DFT results

| crystal | symmetry | method | remark | result |
|---|---|---|---|---|
| In₃RhMg₂ | R3̄m | PET-MAD-S 1.6 (machine-learned potential) | - | unit cell volume (hexagonal axes, Z = 3) 374.9 Å³ |
| Ca2MgSi2O7 | P-421m | GGA-PBEsol | - | unit cell volume (24 atoms) 304.9 Å³ |
| Pt₃Ru₄Ni₂ | C2/m | r²SCAN | - | unit-cell volume (Z = 2) 242.8 Å³; volume per atom 13.49 Å³ |
| ReCl₃ (trirhenium nonachloride) | R3̄m | GGA-PBE | it relaxed far from the starting structure | volume of the conventional unit cell (hexagonal axes) 2304 Å³; number of atoms in the cell 72 |
| Al₄Rb₃KAs₄O₂ | P1 | SevenNet-0+D3(BJ) (machine-learned potential) | - | unit cell volume (14 atoms) 333.1 Å³ |
| Co₄YbO₈ | C2/m | r2SCAN+U | - | unit cell volume (Z = 2) 283.7 Å³ |
| NiB | Pnma | TM | - | unit cell volume (Z = 4) 62.94 Å³ |
| ordered Zr₀.₅Ti₀.₅O₂ | I4̄m2 | PET-MAD-S 1.6+D3(BJ) (machine-learned potential) | - | unit-cell volume 153.1 Å³; number of atoms in the cell 12; volume per atom 12.76 Å³ |
| FeAu₂GeSe₄ | Pmn2₁ | GGA-PBEsol | not the ground state | volume of the conventional unit cell 364.8 Å³; number of formula units Z 2 |
| SnCdNa₂S₄ | C2 | HSE | - | cell volume V (Z = 2) 434.9 Å³ |
| Al₃InP₂As₂ | P3m1 | PET-MAD-S 1.6 (machine-learned potential) | - | unit cell volume 183.9 Å³; number of formula units Z 1 |
| Ti₂Nb₃HfN₆ | P3m1 | GGA-PBEsol | - | volume of the unit cell (12 atoms) 122.8 Å³ |